{"compound": "NaCu4S4", "space_group": "P-3m1, #164", "method": "MACE-MPA-0 (machine-learned potential)", "volume of the unit cell [Å³]": 156.7, "number of formula units Z": 1, "volume per atom [Å³]": 17.41}
{"compound": "tantalum tetratelluride", "space_group": "P4/mcc, #124", "method": "vdW-DF3-opt1", "volume of the unit cell (10 atoms) [Å³]": 290.4}
{"compound": "(NO)(PF6)", "space_group": "P21", "method": "r2SCAN+rVV10", "volume of the unit cell [Å³]": 206.3, "number of formula units Z": 2, "volume per atom [Å³]": 11.46}
{"compound": "RbCoO2", "space_group": "P4/nmm", "method": "r2SCAN+U+rVV10", "volume of the unit cell (Z = 2) [Å³]": 121.1}
{"compound": "Y2CuFeO5", "space_group": "Pmn21, #31", "method": "r2SCAN+U", "volume of the unit cell (18 atoms) [Å³]": 248.2}
{"compound": "BaPd5P3", "space_group": "Cmcm, #63", "method": "r²SCAN", "volume of the unit cell (36 atoms) [Å³]": 629.6}
{"compound": "LiMn2AlTe4", "space_group": "I-42m, #121", "method": "r2SCAN+rVV10", "volume of the unit cell [Å³]": 926.7, "number of formula units Z": 4}
{"compound": "Ga3PSb2", "space_group": "Imm2, #44", "method": "r2SCAN+D3(BJ)-ATM", "volume of the unit cell [Å³]": 304.3, "number of atoms in the cell": 12, "volume per atom [Å³]": 25.36}
{"compound": "niobium(V) oxynitride", "space_group": "I41md, #109", "method": "r²SCAN", "volume of the unit cell (Z = 4) [Å³]": 157.9, "volume per atom [Å³]": 13.16}
{"compound": "Cs6Lu8O12(O2)3", "space_group": "P-1", "method": "r²SCAN", "volume of the unit cell (64 atoms) [Å³]": 1175}
{"compound": "MgSc2Se2Te2", "space_group": "C2", "method": "HSE06", "volume of the unit cell (Z = 2) [Å³]": 470.3, "volume per atom [Å³]": 33.59}
{"compound": "ReTeSeCl4", "space_group": "I-4, #82", "method": "HSE06+D3", "volume of the unit cell (56 atoms) [Å³]": 1491}
{"compound": "YFO", "space_group": "Imma, #74", "method": "MACE-MPA-0 (machine-learned potential)", "volume of the unit cell (20 atoms) [Å³]": 239.1}
{"compound": "Al6C3O2", "space_group": "R-3m, #166", "method": "PBE", "volume of the unit cell (hexagonal axes, Z = 3) [Å³]": 388.3}
{"compound": "DyInO3", "space_group": "P63cm", "method": "HSE06", "volume of the unit cell [Å³]": 417.9, "number of formula units Z": 6}
{"compound": "SrCrF4", "space_group": "I4/mcm, #140", "method": "HSE06", "volume of the unit cell (24 atoms) [Å³]": 356.4, "volume per atom [Å³]": 14.85}